{"compound": "Ga₄SiC₄", "space_group": "P6₃mc, #186", "method": "GGA-PBEsol", "calculated direct gap Eg,dir [eV]": 1.768}
{"compound": "Ba₈PtGa₂", "space_group": "C2/m, #12", "method": "r2SCAN+rVV10", "elastic stiffness C44 [GPa]": 7.2, "elastic stiffness C55 [GPa]": 4.2, "elastic stiffness C66 [GPa]": 9.7, "elastic stiffness C15 [GPa]": -0.7, "elastic stiffness C25 [GPa]": -0.1, "elastic stiffness C35 [GPa]": -0.6}
{"compound": "InB4Sb5", "space_group": "Cm", "method": "r²SCAN", "mean density of states in a window of roughly ±0.4 eV centred on EF [states/eV per atom]": 0.089}
{"compound": "Mg₂Ag₈Zn", "space_group": "Imm2, #44", "method": "r²SCAN", "avg. Bader vol. (Mg) [Å3]": 6.5, "avg. Bader vol. (Ag) [Å3]": 20.9, "avg. Bader vol. (Zn) [Å3]": 14.5}
{"compound": "Sr2Rh4Bi3", "space_group": "Cmce", "method": "r²SCAN", "plasma frequency [eV]": 2.74, "root mean square (RMS) electron velocity on the Fermi surface [×10⁵ m/s]": 3.13, "ρ0 × λ [×10⁻¹⁶ Ω m²]": 22.3, "minimum plasma frequency [eV]": 2.41, "maximum plasma energy ħω_p [eV]": 3.25, "electrical resistivity times electron mean free path (ρ·λ) for transport along the best axis [×10⁻¹⁶ Ω m²]": 16.1}
{"compound": "film of NaInS₂(101̄4) on CuInSe₂(110)", "method": "r2SCAN+rVV10", "W_sep [J/m²]": 0.526, "smallest cross-interface atomic separation [Å]": 2.30, "interfacial dipole shift [eV]": -1.19}
{"compound": "Ga₄NAs₂Sb", "space_group": "I4̄2m, #121", "method": "TASK", "calculated direct gap Eg,dir [eV]": 0.963}
{"compound": "Na₃CeF₇", "space_group": "Cm, #8", "method": "r2SCAN shifted to the HSE06 gap", "refractive index at 589 nm for light polarized at 23° to a": 1.47, "n(589 nm) at 16° from c": 1.48, "refractive index nb at 589 nm": 1.50}
{"compound": "silica", "space_group": "I4₁/amd, #141", "method": "PET-OMat-S (machine-learned potential)", "lowest zone-centre optic mode frequency (negative when imaginary) [cm^-1]": 334.6}
{"compound": "cubic lanthanum aluminate", "system": "-1% (001) biaxial strain", "method": "GGA-PBEsol", "E_strain [meV per atom]": 2.780, "mean in-plane stress σ∥ (positive = tensile) [GPa]": -4.236}
{"compound": "BeZn₃Te₃S", "space_group": "Cm, #8", "method": "PBEsol+D3", "conduction-band effective mass [m₀]": 0.15}
{"compound": "KAgMgF₄", "space_group": "I4mm, #107", "method": "r2SCAN shifted to the HSE06 gap", "ordinary index no at 589 nm (E ⊥ c)": 1.52, "refractive index at 589 nm for light polarized along c": 1.51}
{"compound": "TiPtAl", "space_group": "P6₃/mmc, #194", "method": "r²SCAN", "E_f [eV atom⁻¹]": -1.0}
{"compound": "Ti2CoNi2Si4", "space_group": "P-3m1", "method": "r2SCAN+rVV10", "mean density of states in a window of roughly ±0.2 eV centred on EF [states/eV per atom]": 0.642}
{"compound": "Cs₂VTe₃", "space_group": "Cmcm, #63", "method": "r2SCAN+rVV10 shifted to the HSE06 gap", "calculated energy difference ΔE (absorption onset minus band gap) [eV]": 0.22, "direct-transition absorption onset at α = 10 × 10⁴ cm⁻¹ [eV]": 1.32, "direct optical absorption coefficient α at λ = 589 nm [per μm]": 19, "maximum theoretical PV efficiency for a 0.5-micrometer-thick absorber (direct absorption only) [%]": 20.7}
{"compound": "Sn₃P₄", "space_group": "P4̄3m, #215", "system": "temperature: 300", "method": "Boltzmann equation in r2SCAN+rVV10", "mean phonon thermal conductivity κph at 300 K calculated using r2SCAN with van der Waals corrections [W m-1 K-1]": 16.3, "minimum over directions of the lattice thermal conductivity κl at 300 K from r2SCAN Boltzmann transport [W m-1 K-1]": 16.32, "max/min LTC anisotropy at 300 K (DFT-r2SCAN + BTE)": 1.00, "average phonon broadening relative to mode frequency at 300 K from the BTE with the r2SCAN functional [%]": 0.50, "coherence fraction κC/(κP + κC) at 300 K from r2SCAN BTE calculations [%]": 1.00}